| Formula | Space group | Method | Remark | Result |
|---|---|---|---|---|
| monoclinic TiNb2MoN4 | P2/m, #10 | PET-OMat-S (machine-learned potential) | - | unit-cell volume (8 atoms) 84.58 Å³; volume per atom 10.57 Å³ |
| C6H10BrNPbS2 | P-1 | PET-OMAD-S+D3(BJ) (machine-learned potential) | - | unit cell volume (42 atoms) 458.5 Å³ |
| orthorhombic Zr2CO | Pmma, #51 | rSCAN | - | volume of the unit cell 100.1 Å³; number of formula units Z 2 |
| tetragonal CoNi6Al | P4/mmm, #123 | DFT (PBE) | - | unit-cell volume 89.14 Å³; number of atoms in the cell 8 |
| Ag3AuO2 | R-3m | r2SCAN meta-GGA | - | conventional cell volume (hexagonal axes) 319.7 Å³; number of formula units Z 3 |
| Hg2SeTe | R-3m | SevenNet-0 (machine-learned potential) | - | unit-cell volume (hexagonal axes) 321.4 Å³; number of formula units Z 3 |
| TmBO3 | Ama2 | r2SCAN+rVV10 | - | conventional cell volume 223.8 Å³; number of formula units Z 4; volume per atom 11.19 Å³ |
| tetragonal Mg4GaPb5 | P4/mmm, #123 | r2SCAN meta-GGA | - | volume of the conventional unit cell (10 atoms) 255.8 Å³ |
| orthorhombic K2AgVS4 | Fddd, #70 | AM05 | - | cell volume V (64 atoms) 1692 Å³; volume per atom 26.44 Å³ |
| monoclinic Ag3Cl4F | Cc, #9 | r2SCAN+rVV10 | - | cell volume V 694.4 Å³; number of atoms in the cell 32 |
| orthorhombic Cd7Cu | Fmmm, #69 | HSE12s | doubtful: it relaxed to a cell whose proportions differ from the given one's by over 8% | unit cell volume (32 atoms) 680.8 Å³ |
| Pt3ZnPbSb | P1 | DFT (PBEsol) | - | unit cell volume (24 atoms) 464.1 Å³ |
| Mg4Au3 | R-3m | r2SCAN meta-GGA | - | unit cell volume (hexagonal axes, 21 atoms) 401.5 Å³; volume per atom 19.12 Å³ |
| monoclinic Sn2Ge2SeTe3 | Cm, #8 | PET-MAD-S 1.6 (machine-learned potential) | - | volume of the conventional unit cell 471.2 Å³; number of formula units Z 2 |
| (CH4ON2)2(As4O6) | P42/nmc | HSE06+D3 | - | volume of the unit cell (Z = 2) 788.3 Å³ |
| monoclinic ZrTiSn2S8 | C2/m, #12 | r2SCAN meta-GGA | - | cell volume 550.3 Å³; number of formula units Z 2 |